Calculated properties

Task: estimate the r2SCAN+rVV10 result for Pt2PoSe3 in C2/m.
Answer: N(E_F) with SOC 0.22 per eV per atom

Q: What does DFT (r2SCAN) give for FeGeOTe in P4/nmm?
A: The N(E_F) with SOC is 0.25 per eV per atom.

Task: estimate the DFT (r2SCAN) result for ZnIr2Rh3 in P4/mmm.
Answer: N(E_F) with SOC 1.04 per eV per atom and cohesive energy E_c including the spin-orbit interaction 5.14 eV/atom

Q: What does DFT (r2SCAN) give for Sn2AgRhBa in I-4m2?
A: The N(E_F) with SOC is 0.72 per eV per atom.

Task: estimate the DFT (r2SCAN) result for Al2Cu2PtIrZr2 in P-4m2.
Answer: N(E_F) with SOC 0.55 per eV per atom and cohesive energy E_c including the spin-orbit interaction 5.45 eV/atom

Q: What does DFT (r2SCAN) give for Y3AuAl3 in C2/m?
A: The N(E_F) with SOC is 0.62 per eV per atom.

Q: What does DFT (r2SCAN) give for Pt4Ni5 in I4/mmm?
A: The N(E_F) with SOC is 1.09 per eV per atom and the cohesive energy E_c including the spin-orbit interaction is 4.88 eV/atom.

Task: estimate the DFT (r2SCAN) result for Pa3Sr5O12 in P-62m.
Answer: N(E_F) with SOC 0.35 per eV per atom

Q: What does DFT (r2SCAN) give for Ir2BaAsP in I4mm?
A: The N(E_F) with SOC is 0.53 per eV per atom.

Q: What does DFT (r2SCAN) give for GaAuPd4P in P4/mmm?
A: The N(E_F) with SOC is 0.30 per eV per atom.

Task: estimate the DFT (r2SCAN) result for Pt3PdY2Si4 in P-4m2.
Answer: N(E_F) with SOC 0.43 per eV per atom

Q: What does r2SCAN+rVV10 give for Nb3InBi5 in P6/mmm?
A: The N(E_F) with SOC is 0.57 per eV per atom.

Q: What does DFT (r2SCAN) give for Ta4SnSe8 in P6_3/mmc?
A: The N(E_F) with SOC is 0.29 per eV per atom.

Q: What does DFT (r2SCAN) give for Mn2TeSe2 in Immm?
A: The N(E_F) with SOC is 0.38 per eV per atom.

Task: estimate the DFT (r2SCAN) result for NiPdPtSn in P4/nmm.
Answer: N(E_F) with SOC 0.51 per eV per atom

Task: estimate the DFT (r2SCAN) result for Pt4La2Ca3 in P2_1/c.
Answer: N(E_F) with SOC 0.39 per eV per atom and cohesive energy E_c including the spin-orbit interaction 4.87 eV/atom

Task: estimate the DFT (r2SCAN) result for Rh3Sn4 in C2/m.
Answer: N(E_F) with SOC 0.46 per eV per atom

Task: estimate the r2SCAN+rVV10 result for PuRbI6 in C2/m.
Answer: N(E_F) with SOC 0.65 per eV per atom

Task: estimate the DFT (r2SCAN) result for AuNi4Yb in F-43m.
Answer: N(E_F) with SOC 1.98 per eV per atom

Q: What does DFT (r2SCAN) give for Al4ZnPt3Ca2 in P-4m2?
A: The N(E_F) with SOC is 0.48 per eV per atom and the cohesive energy E_c including the spin-orbit interaction is 4.45 eV/atom.

Q: What does DFT (r2SCAN) give for rhodplumsite (Pb2Rh3S2)?
A: The N(E_F) with SOC is 0.53 per eV per atom.

Q: What does DFT (r2SCAN) give for Zr2IrPd in P21/m?
A: The N(E_F) with SOC is 0.71 per eV per atom.

Task: estimate the r2SCAN+rVV10 result for RhBa5Sb2 in Pbam.
Answer: N(E_F) with SOC 0.20 per eV per atom

Task: estimate the DFT (r2SCAN) result for TaSr2O4 in I4/mmm.
Answer: N(E_F) with SOC 0.26 per eV per atom

Q: What does DFT (r2SCAN) give for Sn2AuCa3 in P4/mmm?
A: The N(E_F) with SOC is 0.37 per eV per atom.

Task: estimate the DFT (r2SCAN) result for Tm3Cu4Sn4 in C2/m.
Answer: N(E_F) with SOC 0.21 per eV per atom

Task: estimate the DFT (r2SCAN) result for SnUN in P4/nmm.
Answer: N(E_F) with SOC 0.61 per eV per atom

Q: What does r2SCAN+rVV10 give for CrCuFr2Se4 in Fddd?
A: The N(E_F) with SOC is 0.56 per eV per atom.

Task: estimate the DFT (r2SCAN) result for Zn2HgAuMg2Sc2 in P-4m2.
Answer: N(E_F) with SOC 0.29 per eV per atom

Q: What does r2SCAN+rVV10 give for Ag2TeSe4 in Pbam?
A: The N(E_F) with SOC is 0.52 per eV per atom.

Task: estimate the DFT (r2SCAN) result for HgMg2 in Pnma.
Answer: N(E_F) with SOC 0.34 per eV per atom

Task: estimate the DFT (r2SCAN) result for Zn4AuAg3 in I4/mmm.
Answer: N(E_F) with SOC 0.22 per eV per atom